DFT results

* La3Au4In4 [Immm]: r2SCAN states at the Fermi level 0.66 per eV per atom
* Sc-Ni-Zn compound Sc2Ni2Zn3 [C2/m]: r2SCAN states at the Fermi level 0.52 per eV per atom
* Sc-Hf-Ni-Ir compound ScHfNiIr [F-43m]: r2SCAN states at the Fermi level 0.65 per eV per atom
* Ti3CuAl3Ge2 [P-62m]: r2SCAN states at the Fermi level 0.34 per eV per atom